DFT results

| compound | space group | method | result |
|---|---|---|---|
| Heusler Zn2MgY | - | DFT-r2SCAN | reflectance (450 nm) 58 %; reflectance (550 nm) 42 %; reflectance (633 nm) 45 %; reflectance (650 nm) 48 % |
| LaTaN2O | P3221 | DFT-r2SCAN | electron effective mass 0.37 m_e |